When Si (111) with a TiN overlayer is calculated with r2SCAN meta-GGA, the interfacial energy γ is 2.05 J m⁻².
When ThFeF$_{6}$ in I4/mmm, No. 139 is calculated with r2SCAN+U, the modulus of the Fe atomic spin moment with SO coupling is 3.47 Bohr magnetons and the total spin magnetic moment with spin-orbit coupling is 4.00 μB per formula unit.
We ran r2SCAN + SOC on n-type conduction in Al$_{2}$CTe in I$\bar{4}$2d, No. 122 (remark: The undoped crystal's own electrons and holes change the coefficient by 10 μV/K or more up to 10¹⁸ per cm³ at 900 K, and the second set's often at heavier doping and lower temperature too. Those values hang on the gap, and on giving electrons and holes the same relaxation time. r2SCAN usually makes a gap too narrow. HSE06 gives these bands a gap of 1.26 eV) and found that its Seebeck coefficient (1e+18 cm⁻³ doping, 900 K) is -480 μV/K, its Seebeck coefficient (1e+19 cm⁻³ doping, 900 K) is -302 μV/K and its Seebeck coefficient (1e+20 cm⁻³ doping, 900 K) is -135 μV/K.
We ran r2SCAN+rVV10 on C$_{2}$H$_{6}$N$_{10}$ in P$\bar{1}$, No. 2 and found that its energy separation between the two highest valence bands is 0.12 eV.